{"formula": "NbIrZn", "sg": "P6̄m2", "xc": "revTPSS", "volume of the conventional unit cell [Å³]": 45.01, "number of formula units Z": 1}